Simulation summary

DFT (r2SCAN) gives RhAuSn4 intermetallic [P4/mmm] a states at the Fermi level per eV per atom of its element (Rh 4d) of 0.39, a states at the Fermi level per eV per atom of its element (Au 5d) of 0.10, a states at the Fermi level per eV per atom of its element (Sn 5s) of 0.098 and a states at the Fermi level per eV per atom of its element (Sn 5p) of 0.25. DFT (r2SCAN) predicts that YMg2Pd9 intermetallic [P4/mmm] has a states at the Fermi level per eV per atom of its element (Y 4d) of 0.58 and a states at the Fermi level per eV per atom of its element (Pd 4d) of 0.90. DFT (r2SCAN) predicts that Co2Rh2Ir3 intermetallic [C2/m] has a states at the Fermi level per eV per atom of its element (Co 3d) of 1.15, a states at the Fermi level per eV per atom of its element (Rh 4d) of 0.86 and a states at the Fermi level per eV per atom of its element (Ir 5d) of 0.88. DFT (r2SCAN) predicts that Sr2Zn5In intermetallic [Cmcm] has a states at the Fermi level per eV per atom of its element (Sr 4d) of 0.83, a states at the Fermi level per eV per atom of its element (Zn 3d) of 0.007, a states at the Fermi level per eV per atom of its element (In 5s) of 0.027 and a states at the Fermi level per eV per atom of its element (In 5p) of 0.76. DFT (r2SCAN) gives Co3Ir2 [C2/m] a states at the Fermi level per eV per atom of its element (Co 3d) of 1.10 and a states at the Fermi level per eV per atom of its element (Ir 5d) of 0.86. DFT (r2SCAN) predicts that CaAg6Ga2 intermetallic [P4/mmm] has a states at the Fermi level per eV per atom of its element (Ca 3d) of 0.38, a states at the Fermi level per eV per atom of its element (Ag 4d) of 0.048, a states at the Fermi level per eV per atom of its element (Ga 4s) of 0.061 and a states at the Fermi level per eV per atom of its element (Ga 4p) of 0.55. DFT (r2SCAN) gives the calcium rhodium gold silicide CaRhAuSi2 [I-4m2] a states at the Fermi level per eV per atom of its element (Ca 3d) of 0.39, a states at the Fermi level per eV per atom of its element (Rh 4d) of 1.00, a states at the Fermi level per eV per atom of its element (Au 5d) of 0.21 and a states at the Fermi level per eV per atom of its element (Si 3p) of 0.45. DFT (r2SCAN) gives Pd5Sb [C2/m] a states at the Fermi level per eV per atom of its element (Pd 4d) of 0.39, a states at the Fermi level per eV per atom of its element (Sb 5s) of 0.084 and a states at the Fermi level per eV per atom of its element (Sb 5p) of 0.41. DFT (r2SCAN) predicts that Zr3Cu2Zn [Cmmm] has a states at the Fermi level per eV per atom of its element (Zr 4d) of 0.92, a states at the Fermi level per eV per atom of its element (Cu 3d) of 0.13 and a states at the Fermi level per eV per atom of its element (Zn 3d) of 0.014. DFT (r2SCAN) gives CaPdGa2 intermetallic [Cmcm] a states at the Fermi level per eV per atom of its element (Ca 3d) of 0.31, a states at the Fermi level per eV per atom of its element (Pd 4d) of 0.19, a states at the Fermi level per eV per atom of its element (Ga 4s) of 0.061 and a states at the Fermi level per eV per atom of its element (Ga 4p) of 0.46. DFT (r2SCAN) gives ZrNi4Al8 intermetallic [I4/mmm] a states at the Fermi level per eV per atom of its element (Zr 4d) of 1.48, a states at the Fermi level per eV per atom of its element (Ni 3d) of 0.52 and a states at the Fermi level per eV per atom of its element (Al 3p) of 0.21. DFT (r2SCAN) gives Sr2Al3 intermetallic [Fdd2] a states at the Fermi level per eV per atom of its element (Sr 4d) of 0.63 and a states at the Fermi level per eV per atom of its element (Al 3p) of 0.55. DFT (r2SCAN) gives Hf2ZrFe4Si4 [Immm] a states at the Fermi level per eV per atom of its element (Hf 5d) of 0.42, a states at the Fermi level per eV per atom of its element (Zr 4d) of 0.56, a states at the Fermi level per eV per atom of its element (Fe 3d) of 0.66 and a states at the Fermi level per eV per atom of its element (Si 3p) of 0.13. r2SCAN+rVV10 predicts that the lanthanum bismuth nitride La4Bi2N [P21/m] has a states at the Fermi level per eV per atom of its element (La 5d) of 0.84, a states at the Fermi level per eV per atom of its element (La 4f) of 0.070, a states at the Fermi level per eV per atom of its element (Bi 6s) of 0.007, a states at the Fermi level per eV per atom of its element (Bi 6p) of 0.062 and a states at the Fermi level per eV per atom of its element (N 2p) of 0.055. DFT (r2SCAN) predicts that Y3Ir3Ga [Cmcm] has a states at the Fermi level per eV per atom of its element (Y 4d) of 0.52, a states at the Fermi level per eV per atom of its element (Ir 5d) of 0.38, a states at the Fermi level per eV per atom of its element (Ga 4s) of 0.053 and a states at the Fermi level per eV per atom of its element (Ga 4p) of 0.30. DFT (r2SCAN) predicts that CaPd12B4 [Im-3] has a states at the Fermi level per eV per atom of its element (Ca 3d) of 0.25, a states at the Fermi level per eV per atom of its element (Pd 4d) of 0.20 and a states at the Fermi level per eV per atom of its element (B 2p) of 0.25. DFT (r2SCAN) predicts that Y3Mg3PdCu2 intermetallic [P-62m] has a states at the Fermi level per eV per atom of its element (Y 4d) of 1.66, a states at the Fermi level per eV per atom of its element (Pd 4d) of 0.18 and a states at the Fermi level per eV per atom of its element (Cu 3d) of 0.10. DFT (r2SCAN) gives the nickel boride Ni3B [P21/m] a states at the Fermi level per eV per atom of its element (Ni 3d) of 0.61 and a states at the Fermi level per eV per atom of its element (B 2p) of 0.17. r2SCAN+rVV10 predicts that ScSe3 [Cmcm] has a states at the Fermi level per eV per atom of its element (Sc 3d) of 0.030 and a states at the Fermi level per eV per atom of its element (Se 4p) of 0.18. DFT (r2SCAN) gives VRuIrAl intermetallic [F-43m] a states at the Fermi level per eV per atom of its element (V 3d) of 1.88, a states at the Fermi level per eV per atom of its element (Ru 4d) of 0.28, a states at the Fermi level per eV per atom of its element (Ir 5d) of 0.31 and a states at the Fermi level per eV per atom of its element (Al 3p) of 0.017. DFT (r2SCAN) predicts that ordered LaZn2Sn0.5Ge1.5 [P-4m2] has a states at the Fermi level per eV per atom of its element (Ge 4p) of 0.18. DFT (r2SCAN) predicts that NbW2 intermetallic [I4/mmm] has a states at the Fermi level per eV per atom of its element (Nb 4d) of 0.31 and a states at the Fermi level per eV per atom of its element (W 5d) of 0.24. r2SCAN+rVV10 predicts that La3BiO [Pm-3m] has a states at the Fermi level per eV per atom of its element (La 5d) of 1.26, a states at the Fermi level per eV per atom of its element (La 4f) of 0.21, a states at the Fermi level per eV per atom of its element (Bi 6s) of 0.018, a states at the Fermi level per eV per atom of its element (Bi 6p) of 0.21 and a states at the Fermi level per eV per atom of its element (O 2p) of 0.12. DFT (r2SCAN) gives Mg16ZrAl12 intermetallic [R3m] a states at the Fermi level per eV per atom of its element (Zr 4d) of 1.25 and a states at the Fermi level per eV per atom of its element (Al 3p) of 0.30. DFT (r2SCAN) predicts that TaNi9In2 intermetallic [P4/mmm] has a states at the Fermi level per eV per atom of its element (Ta 5d) of 0.12, a states at the Fermi level per eV per atom of its element (Ni 3d) of 0.64, a states at the Fermi level per eV per atom of its element (In 5s) of 0.051 and a states at the Fermi level per eV per atom of its element (In 5p) of 0.095. DFT (r2SCAN) predicts that Pt4AgAu4 intermetallic [I4/mmm] has a states at the Fermi level per eV per atom of its element (Pt 5d) of 0.86, a states at the Fermi level per eV per atom of its element (Ag 4d) of 0.065 and a states at the Fermi level per eV per atom of its element (Au 5d) of 0.19. DFT (r2SCAN) predicts that La2NiRu [P21/m] has a states at the Fermi level per eV per atom of its element (La 5d) of 0.28, a states at the Fermi level per eV per atom of its element (La 4f) of 0.029, a states at the Fermi level per eV per atom of its element (Ni 3d) of 0.28 and a states at the Fermi level per eV per atom of its element (Ru 4d) of 0.33. DFT (r2SCAN) gives ScHfAl [P63/mmc] a states at the Fermi level per eV per atom of its element (Sc 3d) of 1.09, a states at the Fermi level per eV per atom of its element (Hf 5d) of 1.12 and a states at the Fermi level per eV per atom of its element (Al 3p) of 0.26. DFT (r2SCAN) predicts that Y2RuAuAl4 intermetallic [Amm2] has a states at the Fermi level per eV per atom of its element (Y 4d) of 0.77, a states at the Fermi level per eV per atom of its element (Ru 4d) of 0.68, a states at the Fermi level per eV per atom of its element (Au 5d) of 0.083 and a states at the Fermi level per eV per atom of its element (Al 3p) of 0.38. DFT (r2SCAN) gives CrFeIr intermetallic [P-6m2] a states at the Fermi level per eV per atom of its element (Cr 3d) of 0.49, a states at the Fermi level per eV per atom of its element (Fe 3d) of 0.28 and a states at the Fermi level per eV per atom of its element (Ir 5d) of 0.51. DFT (r2SCAN) gives Ta2Mn3Ir [R-3m] a states at the Fermi level per eV per atom of its element (Ta 5d) of 1.06, a states at the Fermi level per eV per atom of its element (Mn 3d) of 0.66 and a states at the Fermi level per eV per atom of its element (Ir 5d) of 0.31. DFT (r2SCAN) predicts that Sc2AgZn2 [P4/mbm] has a states at the Fermi level per eV per atom of its element (Sc 3d) of 1.38, a states at the Fermi level per eV per atom of its element (Ag 4d) of 0.053 and a states at the Fermi level per eV per atom of its element (Zn 3d) of 0.017.